Simulation summary

crystal  space group  system  theory  remark  result
LaSr2SbO6  P21/c  -  r²SCAN  -  elastic stiffness constant C44 59.1 GPa; elastic stiffness constant C55 49.5 GPa; elastic stiffness constant C66 73.1 GPa; elastic stiffness constant C15 -1.8 GPa; elastic stiffness constant C25 12.2 GPa; elastic stiffness constant C35 -13.0 GPa
Al5NP2As2  R3m  -  PBEsol  -  ΔE_f -0.47 eV atom⁻¹
HfYAs2  R-3m  -  r²SCAN  -  perceptual lightness L* 65; a* (CIELAB colour) -1; yellowness (b*) -5; C*_ab 6
Tl2CuCrBr6  Fm-3m  -  HSE06  -  calculated E_g^dir 2.03 eV; calculated band gap including spin-orbit coupling 1.53 eV
alpha-LaB3O6  -  O-site C, 8f site at (0.1, 0.31, 0.99), most favorable growth conditions for the defect  r²SCAN with HSE06 band edges  -  formation energy (charge +4, Fermi level at VBM) -4.74 eV; formation energy (charge +3, Fermi level at VBM) -2.93 eV; formation energy (charge +2, Fermi level at VBM) -1.85 eV; formation energy (charge +1, Fermi level at VBM) 1.00 eV; formation energy (charge -1, Fermi level at VBM) 7.23 eV; formation energy (charge -2, Fermi level at VBM) 11.29 eV
Tm4Os7Ge6  Im-3m  -  r²SCAN  -  density of states at the Fermi level 0.87 per eV per atom
NbFeRu2  Fm-3m  -  r²SCAN  -  volume-specific absorption cross-section σ_abs/V of a small sphere in H₂O (400–700 nm) 7.0 μm²/μm³; volume-specific absorption cross-section σ_abs/V of a small sphere in H₂O (700–1350 nm) 3.1 μm²/μm³
MgO2  Pa-3  N on O's site  r²SCAN with HSE06 band edges  -  number of singly occupied orbitals in the +1 charge state 0.00; number of singly occupied orbitals in the 0 charge state 1; number of singly occupied orbitals in the -1 charge state 0.00
TiRu3P2  Pmc21  -  r²SCAN  -  volume per atom 13.4 A^3/atom
CaV2O6  C2/m  holes  HSE06 with spin–orbit coupling  The holes are so heavy that they may hop rather than move in bands, which the calculation assumes  thermoelectric power (TEP) at 600 K with doping of 1e+18 per cubic centimetre 861 uV/K; thermoelectric power (TEP) at 600 K with doping of 1e+19 per cubic centimetre 662 uV/K; thermoelectric power (TEP) at 600 K with doping of 1e+20 per cubic centimetre 464 uV/K; thermoelectric power (TEP) at 600 K with doping of 1e+21 per cubic centimetre 266 uV/K
Fe4YLa3O12  Pm  -  r²SCAN+U  -  constant-volume specific heat capacity at 298 K 0.439 J/(g K)
Eu2Cs3Cl9  P-3m1  -  r²SCAN+rVV10  -  ΔE_f -2.38 eV atom⁻¹
RhRuSc2  P4/mmm  -  r²SCAN  -  Sc 3d PDOS at E_F (states/eV/Sc atom) 0.41; Ru 4d PDOS at E_F (states/eV/Ru atom) 0.29; Rh 4d PDOS at E_F (states/eV/Rh atom) 0.29
Ni2Mo  Fd-3m  -  r²SCAN  -  lowest zone-centre optic mode frequency (negative when imaginary) 120.8 cm^-1
Ag3Au2  R-3m  -  PBEsol  -  compression modulus 141 GPa
Ca6Ge2NF  Fm-3m  holes  r²SCAN with spin–orbit coupling  The undoped crystal's own electrons and holes change the coefficient by 10 μV/K or more up to 10¹⁸ per cm³ at 600 K and up to 10¹⁹ at 900 K, and the second set's often at heavier doping and lower temperature too. Those values hang on the gap, and on giving electrons and holes the same relaxation time. r2SCAN usually makes a gap too narrow. HSE06 gives these bands a gap of 0.66 eV  thermoelectric power (TEP) at 900 K with doping of 1e+18 per cubic centimetre 88 uV/K; thermoelectric power (TEP) at 900 K with doping of 1e+19 per cubic centimetre 292 uV/K; thermoelectric power (TEP) at 900 K with doping of 1e+20 per cubic centimetre 190 uV/K; thermoelectric power (TEP) at 900 K with doping of 1e+21 per cubic centimetre 82 uV/K
KIBrF  R3m  -  r²SCAN+rVV10  -  ΔE_f -1.49 eV atom⁻¹
Sc2MgGe2  P4/mbm  -  LDA  -  DOS near E_F (about ±0.2 eV) 0.351 states/eV per atom
Ga2Cu2Hf  I4/mmm  -  r²SCAN  -  perceptual lightness L* 75; a* (CIELAB colour) -3; yellowness (b*) 11; C*_ab 11
M'-TaTmO4  -  T/K = 300  r²SCAN  -  median phonon MFP for thermal transport 21 nm; v_median of heat-carrying phonons 2.7 km/s; thermal-conductivity-weighted median phonon lifetime 7.8 ps
Ba4GeN4  P-1  -  r²SCAN  -  avg. Bader charge (Ba) 1.31 e; avg. Bader charge (Ge) 1.76 e; avg. Bader charge (N) -1.75 e
ordered Mg0.75Hg0.25S  P-43m  -  r²SCAN  signs depend on the cell's orientation  EO coefficient r41 -3.18 pm/V
RuCaF6  R-3  -  r²SCAN  -  absolute value of eQV_zz/h at the ruthenium nucleus 278 MHz; highest Ru NQR frequency 83.5 MHz; V_zz(F) 14.2 ×10²¹ V/m²; asymmetry parameter of the electric field gradient at F 0.28
Ni3CoFe3  R3m  (11-20) slab, 6.2 Å thick  PBEsol  -  WF 4.39 eV